Y-Pd-Bi compound YPd12Bi3 (space group P4/mmm) | r2SCAN | E_hull 16 meV/atom | E_coh per atom 4.15 eV/atom | Fermi-level density of states 0.51 per eV per atom | bare linear specific-heat coefficient γb 19.2 mJ/(mol K²) | density ρ 12.02 g cm⁻³ | formation energy with SOC -0.347 eV/atom